ScLaSb in P4/nmm / r2SCAN+rVV10 / spectral reflectance R(λ) at 450 nm 37 % / spectral reflectance R(λ) at 550 nm 33 % / spectral reflectance R(λ) at 633 nm 39 % / spectral reflectance R(λ) at 650 nm 40 %
AgCaTeF in P4/nmm, -0.5% uniaxial strain along [001] / DFT (PBEsol) / mean atomic volume 20.0 Å^3/atom
MgHgSe2 in Pmn21 / r2SCAN and r2SCAN+rVV10 (remark: signs depend on the cell's orientation) / bare electronic contribution to r33 -4.31 pm/V / bare electronic contribution to r13 1.97 pm/V / bare electronic contribution to r51 2.13 pm/V / bare electronic contribution to r23 1.53 pm/V / bare electronic contribution to r42 1.51 pm/V
In4AsSb3 in P3m1 / DFT (PBEsol) / formation energy -0.08 eV atom⁻¹
NiPd2Sc in P4/mmm, neutral Ni-on-Sc antisite, 32-atom cell / HISS (remark: doubtful: the cells may be in different spin or electronic states, so their differences needn't come from the stated change) / density of states within about 0.4 eV of the Fermi energy 0.182 states/eV per atom / spin polarisation near the Fermi level -26.69 % / cell spin magnetic moment 8.088 Bohr magnetons / maximum site-projected spin moment 1.032 Bohr magnetons
TaSb3S8 in R-3m, at 300 K / r2SCAN+rVV10 (remark: metallic, and in good metals electrons carry most of the heat; the lattice part leaves out scattering by electrons, so may be too high) / phonon thermal conductivity 3.5 W/(m K) / isotopically pure lattice thermal conductivity 3.5 W/(m K) / κph with boundary scattering for 100 nm grains 2.4 W/(m K) / phonon thermal diffusivity Dph 2.2 mm²/s / isochoric volumetric heat capacity 1.62 MJ/(m³ K) / anharmonic phonon linewidth as a percentage of phonon frequency (weighted by heat capacity) 4.0
(0 1 -1) CaFe2P4O14 surface in P-1, outermost layer O, subsurface O and O, from the bulk band edges / hybrid DFT (HSE06) / valence band maximum below the vacuum level 8.64 eV
Ga4CuPdSr2 in Amm2 / DFT (r2SCAN) / density of states at the Fermi level 0.41 per eV per atom